DFT results

CaZnGe (P-6m2), (10-10) surface, ending in half a plane of Ca over ZnGe2 / DFT (r2SCAN) / work function 2.65 eV
Y$_{2}$Mo$_{2}$O$_{7}$ (I4$_{1}$/a) / r2SCAN+U / calculated band gap 0.87 eV
HfCoNi$_{2}$ (P4/mmm) / DFT (r2SCAN) / bulk modulus 193 GPa
NbPd$_{4}$Au$_{3}$ (I4/mmm) / DFT (r2SCAN) / resistivity times mean free path along worst axis 45.7 ×10⁻¹⁶ Ω m²
LiAgAl2Se4 (I-4) / DFT (r2SCAN) / hole mass (in the ab plane) 1.7 m_e / hole mass (along c) 3.6 m_e
ordered Sn$_{0.25}$Ge$_{0.5}$Si$_{0.25}$S$_{2}$ (P$\bar{4}$), constrained to the SnGe$_{2}$SiSe$_{8}$ lattice / HISS / calculated smallest direct gap 4.155 eV
Ag2CdGeTe2Se2 (Fmm2) / hybrid DFT (HSE06) / calculated band gap 0.48 eV
Nb$_{2}$WZn (P4/mmm) / DFT (r2SCAN) / states at Fermi level with spin-orbit coupling 0.33 per eV per atom / cohesive energy with spin-orbit coupling 5.48 eV/atom
Pd$_{4}$Pt$_{3}$Zn (C2/m) / DFT (r2SCAN) / electrons per atom (filled shells, Pd 4d) 9.3 / band centre from the Fermi level (filled shells, Pd 4d) -2.78 eV / electrons per atom (filled shells, Pt 5d) 9.0 / band centre from the Fermi level (filled shells, Pt 5d) -3.01 eV / electrons per atom (filled shells, Zn 3d) 10 / band centre from the Fermi level (filled shells, Zn 3d) -7.06 eV
LiLa$_{2}$AuO$_{2}$Se$_{2}$ (P$\bar{4}$m2) / DFT-PBEsol / formation energy -2.24 eV per atom
ordered KMgAs$_{0.5}$P$_{0.5}$ (P4mm), Co at the Mg position (Co$_{Mg}$) / r2SCAN+rVV10 with HSE06 band edges / unpaired electrons (charge 0) 3 / unpaired electrons (charge -1) 2
Li4PbMnO6 (C2) / r2SCAN+U / distance to the next valence band of its spin 0.05 eV
Y$_{2}$PdSi$_{2}$ (C2/m), (20$\bar{1}$) facet, outermost layer Y, subsurface Si, Y and Si / DFT (r2SCAN) / surface energy 1.09 J/m²
Tl$_{2}$UO$_{2}$Cl$_{4}$ (C2/m) / r2SCAN+rVV10 / nearest neighbours (U–O) 1.78 Å / nearest neighbours (U–Cl) 2.67 Å / nearest neighbours (Tl–O) 3.05 Å
copper in ruthenium / DFT (r2SCAN) / slope of the stacking-fault energy -34.320 mJ/m² per at.% / stacking-fault energy of the pure metal 702.062 mJ/m² / volume added per dissolved atom -1.188 Å³
Sr$_{3}$Pt (Cmcm) / r2SCAN+rVV10 / layer spacing in the crystal 7.02 Å / shortest contact between layers 4.34 Å
L12 CrPt3 (Pm-3m) / r2SCAN+SOC / density of states within about 0.2 eV of the Fermi level 1.149 states/eV per atom / largest spin moment on one atom 3.161 μB / largest orbital moment on one atom, in size 0.146 μB; vs measured: ordered moment = 2.22 μB (for Cr, 300 K, ordered alloy)
RbZn4(BO3)3 (P2/c), neutral B vacancy, site 4g at 0.19 0.15 0.95, B-rich / DFT (r2SCAN) / formation energy 9.22 eV
MgV2O4 (I41/a), at 600 K / r2SCAN+U / median free path (heat carriers) 59 nm / median speed (heat carriers) 4.1 km/s / median lifetime (heat carriers) 12 ps
C$_{14}$H$_{13}$IN$_{2}$O$_{5}$ (Cc) / r2SCAN+rVV10 / energy above hull 311 meV/atom / cohesive energy 4.91 eV/atom / density 1.95 g/cm³ / formation energy with spin-orbit coupling -0.233 eV/atom
Bi$_{3}$(TeO$_{6}$)(BO$_{3}$) (P6$_{3}$), Te-on-Bi antisite defect (Te$_{Bi}$) / r2SCAN with HSE06 band edges / zero phonon line (hole capture at charge -3) 2.31 eV / relaxation energy (hole capture at charge -3) 0.89 eV / mean phonon energy (hole capture at charge -3) 36 meV / lower bound on the Huang Rhys factor (hole capture at charge -3) 24.4 / classical barrier to nonradiative capture (hole capture at charge -3) 0.57 eV / emission peak if radiative (hole capture at charge -3) 1.43 eV
Ni$_{2}$GaSeS$_{2}$ (P1) / DFT (r2SCAN) / elastic constant (C44) 26.2 GPa / elastic constant (C55) 29.5 GPa / elastic constant (C66) 38.1 GPa / elastic constant (C14) -7.6 GPa / elastic constant (C15) 14.9 GPa / elastic constant (C16) 3.0 GPa
NbRh$_{0.5}$Fe$_{0.5}$P (Pnma), disordered solid solution / DFT (r2SCAN) / density 8.40 g/cm³ / volume above Vegard's law 0.2 %
TeCl (C2/m) / rev-vdW-DF2 / density 4.60 g/cm³ / energy above competing phases 13 meV/atom
amorphous Si81Ca19 oxynitride with 57% N / r2SCAN with HSE06's shift (remark: a learned potential made the glass) / calculated Tauc gap 5.140 eV / refractive index at 633 nm 1.824
LaBe$_{3}$P$_{3}$ (Pnma) / DFT (r2SCAN) / bulk modulus 89 GPa
Gd$_{2}$MgTiO$_{6}$ (P2$_{1}$/c) / DFT (r2SCAN) / largest spin moment within a sphere 6.85 μB / best other order less best altermagnet -0.7 meV per magnetic atom
CaMgMnCl$_{6}$ (P4$_{2}$nm) / r2SCAN+U / magnetic moment 0.00 μB per atom
C$_{22}$H$_{32}$N$_{2}$O$_{5}$ (P1) / r2SCAN+rVV10 / bulk modulus 10 GPa
Ba$_{2}$Pt$_{4}$InSb$_{3}$ (P$\bar{4}$m2), 121Sb Mössbauer spectroscopy / DFT (r2SCAN) / mean isomer shift against InSb 0.98 mm/s
icosahedral boron arsenide (B$_{6}$As), T = 600 K / DFT (r2SCAN) / median free path (heat carriers) 160 nm / median speed (heat carriers) 6.0 km/s / median lifetime (heat carriers) 24 ps
Li3Mn2US6 (C2/m) / hybrid DFT (HSE06) / calculated band gap 2.05 eV